Crystal, Space group, Method, Remark, Bulk over shear modulus, Longitudinal sound speed [km/s], Transverse sound speed [km/s], Mean sound speed [km/s], Debye temperature [K], Minimum lattice thermal conductivity [W/(m K)], expt.
FeAlO3, #148, r²SCAN+U, -, 1.98, 9.18, 5.05, 5.62, 794, 2.4, -
Y6SiSe3S2, #12, r²SCAN, "metallic, and in good metals electrons carry most of the heat", 1.61, 5.42, 3.16, 3.51, 365, 0.80, -
C16H32N2O9, C2, r²SCAN+rVV10, -, 1.92, 4.96, 2.75, 3.06, 476, 1.6, -
Ca2BiIrO6, #148, r²SCAN, -, 2.50, 5.26, 2.69, 3.01, 377, 1.0, -
LaYBi2, #166, r²SCAN+rVV10, "metallic, and in good metals electrons carry most of the heat", 1.71, 3.55, 2.04, 2.26, 209, 0.41, -
Y3CoGa3Ge2, #189, r²SCAN, "metallic, and in good metals electrons carry most of the heat", 1.37, 5.13, 3.12, 3.45, 384, 0.89, -
AgSbSe2, #15, r²SCAN+rVV10, -, 2.33, 2.55, 1.33, 1.49, 151, 0.34, AgSbSe2 (Fm-3m): Debye temperature = 175 K
Ca2Au2In3, #12, r²SCAN, "metallic, and in good metals electrons carry most of the heat", 2.50, 3.40, 1.74, 1.95, 200, 0.46, -
CaZr4N5, #71, r²SCAN, "metallic, and in good metals electrons carry most of the heat", 1.43, 8.34, 5.02, 5.55, 714, 1.9, -
ordered PdSe1.5S0.5, #12, r²SCAN+rVV10, "metallic, and in good metals electrons carry most of the heat", 2.14, 3.75, 2.02, 2.25, 250, 0.60, -
Pd5Ag2Bi, #139, r²SCAN, "metallic, and in good metals electrons carry most of the heat", 3.73, 4.00, 1.78, 2.01, 234, 0.65, -
Bi3Ni18AsS16, I4/mmm, r²SCAN, "metallic, and in good metals electrons carry most of the heat", 2.43, 5.42, 2.79, 3.13, 380, 1.0, -
BaSrCuO4, I4mm, r²SCAN, "metallic, and in good metals electrons carry most of the heat", 1.92, 5.50, 3.05, 3.39, 420, 1.1, -
CsV2O5, #14, r²SCAN+U, -, 1.56, 3.72, 2.19, 2.42, 279, 0.67, -
Pd3Pt2Ag, P4/mmm, r²SCAN, "metallic, and in good metals electrons carry most of the heat", 3.34, 4.24, 1.96, 2.21, 265, 0.73, -
fassinaite (Pb2(CO3)(S2O3)), -, r²SCAN, -, 2.68, 3.78, 1.89, 2.12, 255, 0.69, -
LiFeP, #129, r²SCAN, -, 1.17, 5.46, 3.45, 3.80, 469, 1.2, -
ZnCr(BO3)2, #148, r²SCAN+U, -, 2.28, 8.04, 4.23, 4.73, 682, 2.2, -
Ti8PdCu3, P4/mmm, r²SCAN, "metallic, and in good metals electrons carry most of the heat", 2.31, 5.98, 3.14, 3.51, 420, 1.1, -
TiSiAs, #129, r²SCAN, "metallic, and in good metals electrons carry most of the heat", 1.33, 7.12, 4.36, 4.82, 573, 1.4, -
Ti2Co3Zn, P4/mmm, r²SCAN, "metallic, and in good metals electrons carry most of the heat", 1.80, 6.11, 3.45, 3.84, 489, 1.3, -
SrAg2RuF8, #10, r²SCAN, -, 2.67, 3.70, 1.85, 2.08, 252, 0.68, -
YMg2Cu2, I4/mmm, r²SCAN, "metallic, and in good metals electrons carry most of the heat", 2.74, 4.69, 2.32, 2.61, 289, 0.72, -
SiAs4Te7, #164, r²SCAN+rVV10, -, 1.42, 3.45, 2.08, 2.30, 227, 0.47, -
Ca7Ni4Sn13, P4/m, r²SCAN, "metallic, and in good metals electrons carry most of the heat", 1.87, 4.21, 2.35, 2.62, 270, 0.60, -
ScTi4In5, #123, r²SCAN, "metallic, and in good metals electrons carry most of the heat", 1.56, 5.01, 2.94, 3.26, 360, 0.83, -
ZrTiNi2Ge4, #99, r²SCAN, "metallic, and in good metals electrons carry most of the heat", 1.65, 5.67, 3.28, 3.64, 436, 1.1, -
SrMg2BiSb, #156, r²SCAN+rVV10, -, 1.45, 3.93, 2.35, 2.60, 247, 0.49, -
Ni5InAs, P4/mmm, r²SCAN, "metallic, and in good metals electrons carry most of the heat", 2.48, 5.48, 2.80, 3.14, 400, 1.1, -
ScAgAu2, #59, r²SCAN, "metallic, and in good metals electrons carry most of the heat", 3.33, 3.65, 1.69, 1.90, 216, 0.57, -
Ni5SiSb, P4/mmm, r²SCAN, "metallic, and in good metals electrons carry most of the heat", 2.54, 5.81, 2.95, 3.31, 426, 1.2, -
GaAl2Te3, #12, r²SCAN+rVV10, -, 1.66, 2.99, 1.73, 1.92, 182, 0.36, -